DFT results

compound & space group & theory & result \\
\hline
YSc24In7S48 & R3 & r2SCANh & unit-cell volume (hexagonal axes, Z = 3) 5153 Å³; volume per atom 21.47 Å³ \\
D022 TiAl$_{3}$ & - & PBEsol & cell volume V 124.5 Å³; number of formula units Z 2; volume per atom 15.56 Å³ \\
CsPbF$_{3}$ & Ima2, no. 46 & PBEsol & volume of the conventional unit cell 437.8 Å³; number of formula units Z 4 \\
AuBiTe & C2/c, no. 15 & HSE06 & conventional cell volume 708.0 Å³; number of formula units Z 8 \\
alpha-BeSO$_{4}$ & - & r²SCAN & volume of the conventional unit cell 139.6 Å³; number of atoms in the cell 12 \\
NbHfB$_{2}$ & Amm2, no. 38 & PBEsol & unit cell volume 95.19 Å³; number of atoms in the cell 8 \\
InB$_{2}$AlP$_{4}$ & Amm2, no. 38 & r²SCAN & conventional cell volume 539.5 Å³; number of formula units Z 4 \\
Sn3PbGe8 & Cm & r²SCAN & cell volume V (24 atoms) 650.6 Å³ \\
Nb$_{3}$MoN$_{4}$ & Pm$\bar{3}$m, no. 221 & MACE-MPA-0 (machine-learned potential) & conventional cell volume 87.66 Å³; number of formula units Z 1; volume per atom 10.96 Å³ \\
Pb2AlTaO6 & Fm-3m & SevenNet-0 (machine-learned potential) & cell volume 496.6 Å³; number of formula units Z 4 \\
CaBi$_{2}$O$_{5}$ & Cmcm, no. 63 & r²SCAN & unit-cell volume 544.6 Å³; number of formula units Z 4; volume per atom 17.02 Å³ \\
HfCo$_{2}$Si$_{2}$ & I4/mmm, no. 139 & LDA & unit cell volume 126.2 Å³; number of atoms in the cell 10 \\